Simulation summary

Compound, Space group, Case, Functional, Result
Sr5NbN5, "Pbcm, orthorhombic", at a temperature of 300 K, r²SCAN, cubic forces at classical thermal displacements percent of harmonic 15; four phonon percent of heat carrying phonons scattering 6; tunnelling percent of conductivity 17
RuO(PO4), "C2/c, monoclinic", at a temperature of 600 K, r²SCAN, cubic forces at classical thermal displacements percent of harmonic 20; four phonon percent of heat carrying phonons scattering 24; tunnelling percent of conductivity 13
BaSr(CO3)2, C2/c, at 300 K, r²SCAN, cubic forces at classical thermal displacements percent of harmonic 13
Mg2VO3, "P-3m1, trigonal", at a temperature of 600 K, r2SCAN+U, cubic forces at classical thermal displacements percent of harmonic 20; four phonon percent of heat carrying phonons scattering 15; tunnelling percent of conductivity 3
RbUO3, "Pm-3m, cubic", at a temperature of 600 K, r2SCAN+U, cubic forces at classical thermal displacements percent of harmonic 22; four phonon percent of heat carrying phonons scattering 16; tunnelling percent of conductivity 8
BaRu2O6, "P-31m, trigonal", at a temperature of 600 K, r²SCAN, cubic forces at classical thermal displacements percent of harmonic 23; four phonon percent of heat carrying phonons scattering 14; tunnelling percent of conductivity 11
Li3PS4, Pmn21, at 600 K, r²SCAN, cubic forces at classical thermal displacements percent of harmonic 28; four phonon percent of heat carrying phonons scattering 24; tunnelling percent of conductivity 14
ZnS2O7, P-1, at 300 K, r²SCAN, cubic forces at classical thermal displacements percent of harmonic 12